Calculated properties

With PBE+D3(BJ), we obtain for rhombohedral SbBiSeTe2 (R3m, rhombohedral) a volume of the conventional unit cell (hexagonal axes) of 460.6 Å³, a number of atoms in the cell of 15 and a volume per atom of 30.71 Å³. Calculations on Ga2AlSb3 (Imm2) with PET-MAD-S 1.6 (machine-learned potential) yield a conventional cell volume of 349.6 Å³ and a number of atoms in the cell of 12. Calculations on tetragonal Sr23O22(O2)2 (P4mm, tetragonal) with r2SCAN yield a volume of the conventional unit cell of 848.7 Å³, a number of atoms in the cell of 49 and a volume per atom of 17.32 Å³. With r2SCAN, we obtain for tetragonal LiZr2Ni2 (P4/mbm, tetragonal) a volume of the conventional unit cell of 166.5 Å³ and a number of formula units Z of 2. Calculations on triclinic Ba4As5P7 (P1, triclinic) with HSE06 yield a cell volume of 429.8 Å³ and a number of formula units Z of 1. With r2SCAN+rVV10, we obtain for rhombohedral Ce6GaS12 (R-3, rhombohedral) a unit cell volume (hexagonal axes) of 1396 Å³ and a number of atoms in the cell of 57. Calculations on orthorhombic Cu2SiSeTe2 (Cmc21, orthorhombic) with r2SCAN yield a cell volume V (Z = 4) of 579.6 Å³ and a volume per atom of 24.15 Å³. With r2SCAN, we obtain for rhombohedral Hf3Ta3Zr2V (R3, rhombohedral) a cell volume (hexagonal axes) of 537.2 Å³ and a number of formula units Z of 3. Calculations on TiCoNi2 (P4/mmm) with r2SCAN yield a cell volume V (4 atoms) of 45.57 Å³. Calculations on trigonal Os2Se3Te (P3m1, trigonal) with LDA yield a unit cell volume of 126.4 Å³ and a number of atoms in the cell of 6. Calculations on LiNi2IO6 (R3) with r2SCAN yield a conventional cell volume (hexagonal axes) of 311.4 Å³ and a number of formula units Z of 3. With r2SCAN50, we obtain for rhombohedral LuScO2 (R-3m, rhombohedral) a conventional cell volume (hexagonal axes) of 190.5 Å³, a number of formula units Z of 3 and a volume per atom of 15.87 Å³. Calculations on delafossite PrCuO2 with PET-OMat-S (machine-learned potential) yield a volume of the conventional unit cell (hexagonal axes) of 214.1 Å³ and a number of formula units Z of 3. Calculations on orthorhombic Ni5As (Cmmm, orthorhombic) with MACE-MPA-0 (machine-learned potential) yield a cell volume V of 135.5 Å³, a number of atoms in the cell of 12 and a volume per atom of 11.29 Å³. With BEEF-vdW, we obtain for Fe3GaPb2 (P6/mmm) a unit cell volume (Z = 1) of 113.8 Å³. With PBEsol, we obtain for tetragonal InNiSb2 (P-4m2, tetragonal) a cell volume V of 109.5 Å³ and a number of atoms in the cell of 4. With PBE, we obtain for HfTi3MoN5 (R3m) a unit cell volume (hexagonal axes, Z = 3) of 303.9 Å³. Calculations on monoclinic Mg4ZnCd5Se8Te2 (Cm, monoclinic) with PBEsol yield a volume of the conventional unit cell of 1124 Å³ and a number of atoms in the cell of 40. With r2SCAN, we obtain for Nb2RuSi2 (P4/mbm) a unit cell volume of 151.3 Å³, a number of formula units Z of 2 and a volume per atom of 15.13 Å³. With PET-OMat-S (machine-learned potential), we obtain for tetragonal PdZnIn4 (P4/mmm, tetragonal) a cell volume V (6 atoms) of 141.3 Å³. With r2SCAN+rVV10, we obtain for triclinic WIn3Al8Sb12 (P1, triclinic) a unit-cell volume (Z = 1) of 732.2 Å³. Calculations on Sc4Ge3 (I-43d) with r2SCAN+rVV10 yield a conventional cell volume of 557.8 Å³, a number of atoms in the cell of 28 and a volume per atom of 19.92 Å³. Calculations on tetragonal CsZn4Bi2As (P4/mmm, tetragonal) with MS0 yield a volume of the conventional unit cell of 218.8 Å³, a number of formula units Z of 1 and a volume per atom of 27.35 Å³. With PET-OMat-S (machine-learned potential), we obtain for trigonal CaCd2P2 (P-3m1, trigonal) a unit cell volume of 113.9 Å³, a number of formula units Z of 1 and a volume per atom of 22.77 Å³. Calculations on CaPd5 (P6/mmm) with PBE yield a volume of the conventional unit cell of 111.9 Å³ and a number of formula units Z of 1. With MACE-MPA-0 (machine-learned potential), we obtain for triclinic Ca2MgH4Sb2O10 (P-1, triclinic) a unit-cell volume (19 atoms) of 233.8 Å³ and a volume per atom of 12.31 Å³. Calculations on trigonal CrRhF6 (P312, trigonal) with r2SCAN+U yield a conventional cell volume of 89.36 Å³ and a number of formula units Z of 1. With r2SCAN, we obtain for tetragonal GeBi2Se2Te2 (I-4m2, tetragonal) a cell volume (Z = 2) of 436.0 Å³. With r2SCAN, we obtain for tetragonal Ti3Mo4 (I4/mmm, tetragonal) a cell volume of 223.6 Å³, a number of atoms in the cell of 14 and a volume per atom of 15.97 Å³. Calculations on orthorhombic ScPt2Si (Cmcm, orthorhombic) with PBEsol yield a unit cell volume (Z = 4) of 249.8 Å³. Calculations on orthorhombic KLi2Bi (Pmmn, orthorhombic) with r2SCAN yield a volume of the conventional unit cell of 232.9 Å³ and a number of formula units Z of 2. With HSE06, we obtain for monoclinic Li3TaO4 (trilithium tantalate) (C2/m, monoclinic) a cell volume of 149.8 Å³, a number of formula units Z of 2 and a volume per atom of 9.363 Å³.